Computed values

Within Boltzmann equation in r2SCAN, GdV2O4 (I41/amd) is found to have a mean phonon Γ/ω (r2SCAN, 300 K) of 1.4 %.